Compound	Space group	Method	Result
In2SrP2	#166	PET-OMat-S (machine-learned potential)	unit cell volume (hexagonal axes, 15 atoms) 403.3 Å³
V2CrMn	Fm-3m	DFT-r2SCAN	unit cell volume (Z = 4) 202.4 Å³
AlSb	I-4m2	PET-MAD-S 1.6 (machine-learned potential)	unit cell volume 92.87 Å³; number of formula units Z 2
AuPt3As8	#148	DFT-PBEsol	unit cell volume (hexagonal axes) 661.4 Å³; number of formula units Z 3; volume per atom 18.37 Å³
NaBiS2	C2/c	DFT-PBE	unit cell volume (16 atoms) 393.8 Å³
Al2ZnB28	#1	DFT-r2SCAN	unit cell volume (Z = 2) 484.8 Å³
MgLa2	Cmcm	DFT-PBEsol	unit cell volume 378.9 Å³; number of formula units Z 4
MnHfS3O12	#161	r2SCAN+U	unit cell volume (hexagonal axes) 1546 Å³; number of atoms in the cell 102
SnGeSSe	#59	DFT-PBEsol	unit cell volume 178.9 Å³; number of formula units Z 2
LiH	#225	HSEsol	unit cell volume (8 atoms) 62.64 Å³
Co6Ir6MoNb3	#44	DFT-r2SCAN	unit cell volume (Z = 2) 437.2 Å³
Zn2Mn3Li2As4	#121	r2SCAN+rVV10	unit cell volume 409.9 Å³; number of formula units Z 2
ScAl3B4O12	#155	DFT-r2SCAN	unit cell volume (hexagonal axes, 60 atoms) 522.6 Å³; volume per atom 8.710 Å³
Ta5TiN6	Imm2	DFT-PBEsol	unit cell volume 266.0 Å³; number of formula units Z 2; volume per atom 11.08 Å³
pyrochlore Ti2Y2O7	#227	r2SCAN0	unit cell volume 1011 Å³; number of atoms in the cell 88
SnCu2Sr	#166	N12	unit cell volume (hexagonal axes, Z = 3) 265.6 Å³
TiW3	Immm	DFT-r2SCAN	unit cell volume 126.7 Å³; number of atoms in the cell 8
C18H10Ca2CuO14	P-1	r2SCAN+rVV10	unit cell volume (45 atoms) 454.5 Å³
Ga20Pd11U4	#12	DFT-r2SCAN	unit cell volume (Z = 2) 1199 Å³; volume per atom 17.13 Å³
SnNaAs	#156	DFT (LDA)	unit cell volume (3 atoms) 77.78 Å³
ScSb3Se4TeS	#6	rev-vdW-DF2	unit cell volume 272.3 Å³; number of formula units Z 1
graphite (C)	P63/mmc	rVV10	unit cell volume (4 atoms) 35.63 Å³
Ti4PbCaBa2O12	#42	DFT-HSE06	unit cell volume (80 atoms) 996.4 Å³
KTlSe3	Cmc21	DFT-r2SCAN	unit cell volume 606.9 Å³; number of formula units Z 4; volume per atom 30.34 Å³